Computed values

danburite (CaSi2B2O8) / r2SCAN meta-GGA / vibrational free energy (50 K): 109 meV/atom / vibrational free energy (100 K): 108 meV/atom / vibrational free energy (200 K): 103 meV/atom / vibrational free energy (298 K): 93 meV/atom / vibrational free energy (600 K): 36 meV/atom / vibrational free energy (1000 K): -89 meV/atom
Sr8N4S (space group F-43m) / r2SCAN+rVV10 / vibrational free energy (50 K): 33 meV/atom / vibrational free energy (100 K): 29 meV/atom / vibrational free energy (200 K): 10 meV/atom / vibrational free energy (298 K): -20 meV/atom / vibrational free energy (600 K): -154 meV/atom / vibrational free energy (1000 K): -390 meV/atom
Cu5O2(AsO4)2 (space group P-1) / r2SCAN meta-GGA / vibrational free energy (50 K): 67 meV/atom / vibrational free energy (100 K): 65 meV/atom / vibrational free energy (200 K): 55 meV/atom / vibrational free energy (298 K): 37 meV/atom / vibrational free energy (600 K): -54 meV/atom / vibrational free energy (1000 K): -230 meV/atom
C3H9BF3P (space group P2_1/m) / r2SCAN+rVV10 / vibrational free energy (50 K): 205 meV/atom / vibrational free energy (100 K): 204 meV/atom / vibrational free energy (200 K): 197 meV/atom / vibrational free energy (298 K): 186 meV/atom / vibrational free energy (600 K): 131 meV/atom / vibrational free energy (1000 K): 20 meV/atom